crystal; symmetry; case; method; maximum power factor divided by relaxation time at room temperature [×10¹⁰ W/(m K² s)]; maximum power factor divided by relaxation time at 600 K [×10¹⁰ W/(m K² s)]; maximum power factor divided by relaxation time at 900 K [×10¹⁰ W/(m K² s)]
ordered Hf0.5Ti0.5Se2; P2/m, no. 10; free holes; HSE06+SOC; 5.4; 17; 31
Ca2AsI; R-3m, no. 166; n-type carriers; r2SCAN+SOC; 11; 29; 51